Simulation summary

r²SCAN predicts that FrRbKNaOBr2 (Imm2, no. 44) has a cell volume (Z = 2) of 458.5 Å³. r²SCAN gives Ti8Pb3Ge (Imm2, no. 44) a volume of the conventional unit cell of 435.7 Å³ and a number of atoms in the cell of 24. MACE-MPA-0+D3(BJ) (machine-learned potential) predicts that HfZrGe2O8 (Cmm2, no. 35) has a conventional cell volume of 266.7 Å³, a number of atoms in the cell of 24 and a volume per atom of 11.11 Å³. CHGNet 0.3.0 (machine-learned potential) predicts that Pb2Mg6Se4Te3S (Fmm2, no. 42) has a unit cell volume of 2035 Å³ and a number of formula units Z of 4. PBEsol gives TiPd2 (Fmmm) a unit cell volume (12 atoms) of 178.9 Å³. PBEsol predicts that TaNb5As2P4 (Imm2, no. 44) has a cell volume V of 385.4 Å³ and a number of atoms in the cell of 24. r²SCAN predicts that CuAl (Pmma, no. 51) has a unit-cell volume (8 atoms) of 103.8 Å³. optB88-vdW predicts that La5KS8 (I-4, no. 82) has a cell volume V of 689.3 Å³ and a number of formula units Z of 2.